Calculated properties

According to r2SCAN, LiYS2 in R-3m has a Fröhlich polaron constant α of conduction electrons of 1.74, an E_b (electron polaron) of 78 meV, a polaron effective mass m*_p (electron) of 0.70 m_e, a Frohlich coupling strength for holes of 2.56, a hole polaron binding energy of 117 meV and a hole polaron effective mass of 2.0 m_e. At the r2SCAN level, KCaBe2(BO3)2F in P-31c shows a Fröhlich polaron constant α of conduction electrons of 2.75, an E_b (electron polaron) of 204 meV, a polaron effective mass m*_p (electron) of 1.0 m_e, a Frohlich coupling strength for holes of 8.05 and an average ħω_LO of 71 meV.